tetragonal Pd6NiSn intermetallic in P4/mmm / PET-OMat-S (machine-learned potential) / formation energy: -0.22 eV/atom
rhombohedral Na3SnCl6 (sodium tin chloride) in R3 / r²SCAN+rVV10 shifted to the HSE06 gap / calculated onset above band gap: 0.08 eV / onset of direct absorption at 10 per μm: 1.05 eV / direct absorption at 589 nm: 0.00 per μm / efficiency of an ideal solar cell 0.5 μm thick by direct absorption: 2.4 %
tetragonal SrCdBi2 intermetallic in I4/mmm, holes in the valence band / HSE06 + spin-orbit coupling / highest power factor over relaxation time (300 K): 26 ×10¹⁰ W/(m K² s) / highest power factor over relaxation time (600 K): 24 ×10¹⁰ W/(m K² s) / highest power factor over relaxation time (900 K): 7.6 ×10¹⁰ W/(m K² s)
tetragonal Ti2ReIr2CoAl2 in P-4m2 / PBEsol / bulk modulus: 235 GPa
rock-salt calcium sulfide in Fm-3m, Cl at the S position, at the defect's most favorable μ limit / r²SCAN with HSE06 band edges / formation energy with Fermi level in mid gap: -1.42 eV
rhombohedral ordered Mg0.5Cd0.5O in R3m, Ni at the Mg position / r²SCAN with HSE06 band edges (remark: further charges may be stable) / zero phonon line (hole capture at charge 0): 1.29 eV / relaxation energy (hole capture at charge 0): 0.69 eV / mean phonon energy (hole capture at charge 0): 57 meV / lower bound on the Huang Rhys factor (hole capture at charge 0): 12.1
Nd2W3O12 in C2/c / r²SCAN / shear modulus: 35.2 GPa / Young's modulus: 90.6 GPa / Poisson ratio: 0.29 / density: 6.91 g/cm³ / hydrostatic bulk modulus: 70.3 GPa / universal anisotropy index: 0.50 [experiment: density = 7030 kg/m³]
SrCaF5 in P4/mmm / r²SCAN / electrons per atom (filled shells, F 2p): 5.6 / band centre from the Fermi level (filled shells, F 2p): -1.31 eV